Calculated properties

| crystal | symmetry | method | remark | result |
|---|---|---|---|---|
| M'-type gadolinium orthotantalate | - | r2SCAN0 | - | conventional cell volume 150.0 Å³; number of formula units Z 2 |
| IrInBi | F-43m | PET-OMAD-S (machine-learned potential) | - | conventional cell volume (Z = 4) 272.5 Å³ |
| ScCrAl | Imma | DFT-PBE | - | conventional cell volume (12 atoms) 207.7 Å³ |
| Os6PtB7 | P-6m2 | DFT-r2SCAN | - | conventional cell volume (14 atoms) 146.4 Å³ |
| In2AlAs3 | C222 | DFT-PBEsol | - | conventional cell volume 628.8 Å³; number of atoms in the cell 24; volume per atom 26.20 Å³ |
| Na2HgBr4 | Cmmm | PET-OMat-S (machine-learned potential) | - | conventional cell volume 435.9 Å³; number of formula units Z 2 |
| PbGe(BO3)2 | R-3 | DFT-PBEsol | - | conventional cell volume (hexagonal axes) 330.9 Å³; number of atoms in the cell 30 |
| MnPtF6 | R-3 | DFT-PBE | not the ground state | conventional cell volume (hexagonal axes) 349.3 Å³; number of atoms in the cell 24 |
| ScHfSb | P4/nmm | DFT-r2SCAN | - | conventional cell volume 137.2 Å³; number of atoms in the cell 6; volume per atom 22.86 Å³ |
| InPdCu2Sn8 | I4/mmm | DFT-r2SCAN | - | conventional cell volume (24 atoms) 583.9 Å³ |
| La8Co3Pd2 | C2/m | DFT-r2SCAN | - | conventional cell volume (Z = 2) 782.6 Å³ |
| TiPtAuCu | I-4m2 | DFT-r2SCAN | - | conventional cell volume (8 atoms) 118.3 Å³; volume per atom 14.78 Å³ |
| Ba2CeN2 | R-3m | r2SCAN+rVV10 | - | conventional cell volume (hexagonal axes) 377.7 Å³; number of atoms in the cell 15; volume per atom 25.18 Å³ |
| BiSbTe3 | P2/m | PBE+D3(BJ) | - | conventional cell volume 330.7 Å³; number of atoms in the cell 10 |
| RbRuOsO6 | Imma | DFT-r2SCAN | - | conventional cell volume (36 atoms) 515.5 Å³ |
| Ni2BC | P2_1/m | PET-OMat-S (machine-learned potential) | - | conventional cell volume (8 atoms) 65.26 Å³ |
| W3Se2Te4 | P3m1 | rev-vdW-DF2 | - | conventional cell volume 220.6 Å³; number of atoms in the cell 9 |
| InGa | Aem2 | DFT-PBE | - | conventional cell volume 405.0 Å³; number of formula units Z 8 |
| TiNi2CuAl2 | Amm2 | MACE-MPA-0 (machine-learned potential) | - | conventional cell volume 154.8 Å³; number of formula units Z 2 |
| (C16H17ONSe)(C16H17O2N) | P1 | r2SCAN+D4 | - | conventional cell volume 636.5 Å³; number of formula units Z 1 |
| Na2PbGeCl6 | R3 | DFT-PBEsol | - | conventional cell volume (hexagonal axes, 30 atoms) 804.8 Å³ |
| IrNi5 | Amm2 | PET-OMat-S (machine-learned potential) | - | conventional cell volume 138.9 Å³; number of atoms in the cell 12 |
| Li6ZnON2 | R-3m | DFT-HSE06 | - | conventional cell volume (hexagonal axes, Z = 3) 285.6 Å³ |
| dihafnium selenide (Hf2Se) | P6_3/mmc | WC | - | conventional cell volume 122.5 Å³; number of formula units Z 2 |
| FeCo14Ge | P4/mmm | DFT-r2SCAN | - | conventional cell volume (Z = 1) 177.0 Å³; volume per atom 11.06 Å³ |
| B5N4As | I-4 | DFT-PBEsol | - | conventional cell volume (20 atoms) 144.3 Å³ |
| Mn5W(PO4)6 | P1 | r2SCAN+U | - | conventional cell volume (Z = 1) 456.5 Å³ |
| alpha-manganese monoarsenide | P6_3/mmc | vdW-DF3-opt2 | - | conventional cell volume 60.88 Å³; number of atoms in the cell 4; volume per atom 15.22 Å³ |
| BeCrVO4 | Pnma | DFT-r2SCAN | - | conventional cell volume (28 atoms) 257.6 Å³; volume per atom 9.200 Å³ |
| Zn2TeS | P-4m2 | Stillinger-Weber (force field) | - | conventional cell volume 96.92 Å³; number of formula units Z 1 |
| Sc2GaF9 | P-3m1 | DFT (LDA) | - | conventional cell volume 176.5 Å³; number of atoms in the cell 12 |
| MnAuP | P-62m | DFT-PBEsol | - | conventional cell volume 135.9 Å³; number of atoms in the cell 9; volume per atom 15.10 Å³ |